First-principles data

Formula; Space group; Case; Functional; Result
Sr5GeAs2; P-1; -; PET-MAD, harmonic, on a structure that the potential relaxed and DFT didn't; "MLIP-predicted lowest ω_opt(Γ) (< 0 if imaginary) 30 cm^-1; highest zone-centre mode wavenumber from an ML force field neglecting LO/TO splitting 175 cm^-1; lowest cell-doubling zone-boundary phonon frequency (MLIP, imaginary modes shown as negative) -13 cm^-1; MLIP minimum phonon frequency ω_min (negative if imaginary, otherwise 0) -13 cm^-1; MLIP maximum phonon frequency 191 cm^-1"
Ba2MoN2; C2/m; -; PET-MAD, harmonic, on a structure that the potential relaxed and DFT didn't; "MLIP-predicted lowest ω_opt(Γ) (< 0 if imaginary) 37 cm^-1; highest zone-centre mode wavenumber from an ML force field neglecting LO/TO splitting 818 cm^-1; lowest cell-doubling zone-boundary phonon frequency (MLIP, imaginary modes shown as negative) -9 cm^-1; MLIP minimum phonon frequency ω_min (negative if imaginary, otherwise 0) -9 cm^-1; MLIP maximum phonon frequency 834 cm^-1"
yttrium orthoscandate; R-3; -; a learned potential, harmonic, on a structure that the potential relaxed and DFT didn't; "MLIP-predicted lowest ω_opt(Γ) (< 0 if imaginary) 175 cm^-1; highest zone-centre mode wavenumber from an ML force field neglecting LO/TO splitting 632 cm^-1; lowest cell-doubling zone-boundary phonon frequency (MLIP, imaginary modes shown as negative) 90 cm^-1; MLIP minimum phonon frequency ω_min (negative if imaginary, otherwise 0) 0 cm^-1; MLIP maximum phonon frequency 735 cm^-1; average vibrational frequency calculated with a machine-learned force field 350 cm^-1"
BaSrGaSbO6; F-43m; -; a learned potential, harmonic, on a structure that the potential relaxed and DFT didn't; "MLIP-predicted lowest ω_opt(Γ) (< 0 if imaginary) 20 cm^-1; highest zone-centre mode wavenumber from an ML force field neglecting LO/TO splitting 805 cm^-1; lowest cell-doubling zone-boundary phonon frequency (MLIP, imaginary modes shown as negative) 88 cm^-1; MLIP minimum phonon frequency ω_min (negative if imaginary, otherwise 0) 0 cm^-1; MLIP maximum phonon frequency 805 cm^-1; average vibrational frequency calculated with a machine-learned force field 319 cm^-1"
BiSc2F3; P4mm; -; PET-MAD, harmonic, on a structure that the potential relaxed and DFT didn't; "MLIP-predicted lowest ω_opt(Γ) (< 0 if imaginary) 36 cm^-1; highest zone-centre mode wavenumber from an ML force field neglecting LO/TO splitting 603 cm^-1; lowest cell-doubling zone-boundary phonon frequency (MLIP, imaginary modes shown as negative) 18 cm^-1; MLIP minimum phonon frequency ω_min (negative if imaginary, otherwise 0) 0 cm^-1; MLIP maximum phonon frequency 626 cm^-1; average vibrational frequency calculated with a machine-learned force field 220 cm^-1"
TaTc; Pm-3m; -; a learned potential, harmonic, on a structure that the potential relaxed and DFT didn't; "MLIP-predicted lowest ω_opt(Γ) (< 0 if imaginary) 196 cm^-1; highest zone-centre mode wavenumber from an ML force field neglecting LO/TO splitting 196 cm^-1; lowest cell-doubling zone-boundary phonon frequency (MLIP, imaginary modes shown as negative) 110 cm^-1; MLIP minimum phonon frequency ω_min (negative if imaginary, otherwise 0) 0 cm^-1; MLIP maximum phonon frequency 260 cm^-1; average vibrational frequency calculated with a machine-learned force field 184 cm^-1"
YMg9; P-6m2; element: Y; a learned potential, harmonic, on a structure that the potential relaxed and DFT didn't; "MLIP-predicted lowest ω_opt(Γ) (< 0 if imaginary) 37 cm^-1; highest zone-centre mode wavenumber from an ML force field neglecting LO/TO splitting 249 cm^-1; lowest cell-doubling zone-boundary phonon frequency (MLIP, imaginary modes shown as negative) 17 cm^-1; MLIP minimum phonon frequency ω_min (negative if imaginary, otherwise 0) 0 cm^-1; MLIP maximum phonon frequency 249 cm^-1; average vibrational frequency calculated with a machine-learned force field 158 cm^-1"
Ti5Si3; P63/mcm; -; a learned potential, harmonic, on a structure that the potential relaxed and DFT didn't; "MLIP-predicted lowest ω_opt(Γ) (< 0 if imaginary) 105 cm^-1; highest zone-centre mode wavenumber from an ML force field neglecting LO/TO splitting 452 cm^-1; lowest cell-doubling zone-boundary phonon frequency (MLIP, imaginary modes shown as negative) 100 cm^-1; MLIP minimum phonon frequency ω_min (negative if imaginary, otherwise 0) 0 cm^-1; MLIP maximum phonon frequency 452 cm^-1; average vibrational frequency calculated with a machine-learned force field 268 cm^-1"
Li3Mn3Ti2O10; P-1; -; a learned potential, harmonic, on a structure that the potential relaxed and DFT didn't; "MLIP-predicted lowest ω_opt(Γ) (< 0 if imaginary) 36 cm^-1; highest zone-centre mode wavenumber from an ML force field neglecting LO/TO splitting 749 cm^-1; lowest cell-doubling zone-boundary phonon frequency (MLIP, imaginary modes shown as negative) 25 cm^-1; MLIP minimum phonon frequency ω_min (negative if imaginary, otherwise 0) 0 cm^-1; MLIP maximum phonon frequency 805 cm^-1; average vibrational frequency calculated with a machine-learned force field 389 cm^-1"
Na4Li2Fe3P4O16; I-42d; -; a learned potential, harmonic, on a structure that the potential relaxed and DFT didn't; "MLIP-predicted lowest ω_opt(Γ) (< 0 if imaginary) 43 cm^-1; highest zone-centre mode wavenumber from an ML force field neglecting LO/TO splitting 1139 cm^-1; lowest cell-doubling zone-boundary phonon frequency (MLIP, imaginary modes shown as negative) 46 cm^-1; MLIP minimum phonon frequency ω_min (negative if imaginary, otherwise 0) 0 cm^-1; MLIP maximum phonon frequency 1143 cm^-1; average vibrational frequency calculated with a machine-learned force field 436 cm^-1"
LaCo2F7; P2_1; -; PET-OMat, harmonic, on a structure that the potential relaxed and DFT didn't; "MLIP-predicted lowest ω_opt(Γ) (< 0 if imaginary) 26 cm^-1; highest zone-centre mode wavenumber from an ML force field neglecting LO/TO splitting 488 cm^-1; lowest cell-doubling zone-boundary phonon frequency (MLIP, imaginary modes shown as negative) 13 cm^-1; MLIP minimum phonon frequency ω_min (negative if imaginary, otherwise 0) 0 cm^-1; MLIP maximum phonon frequency 498 cm^-1; average vibrational frequency calculated with a machine-learned force field 237 cm^-1"